| Formula | Symmetry | Theory | Lowest optical phonon frequency at Γ (imaginary shown as negative) [1/cm] |
|---|---|---|---|
| GaN6Sc5 | Pmmm | DFT (PBEsol) | 87.87 |